Task: estimate the DFT (PBEsol) result for beta-elemental tin (Sn) in I41/amd (at 4.5 GPa).
Answer: lowest zone-center optical phonon frequency (negative if imaginary) 48.72 cm-1, direction-averaged CLTE at room temperature 13.17 ×10⁻⁶ K⁻¹, linear thermal expansivity normal to the c-axis at room temperature 8.483 ×10⁻⁶ K⁻¹, CTE ∥ c at room temperature 22.55 ×10⁻⁶ K⁻¹, average Grüneisen parameter at room temperature 1.864 and heat capacity at constant pressure (300 K) 25.27 J/(mol K)
In experiments on Sn (I41/amd) at ambient pressure, the linear thermal expansion coefficient is 30 10⁻⁶/K (along c, 298 K, approximate) and the Grüneisen parameter is 2.11 (293 K). In experiments on Sn (tetragonal, I41/amd) at ambient pressure, the linear thermal expansion coefficient is 23.4 10⁻⁶/K (293 K). In experiments on Sn (white tin, I41/amd) at ambient pressure, the heat capacity is 26.8 J/(mol K) (293 K). In experiments on Sn (β, I41/amd) at ambient pressure, the linear thermal expansion coefficient is 15.8 10⁻⁶/K (single crystal, in the basal plane, 273 K).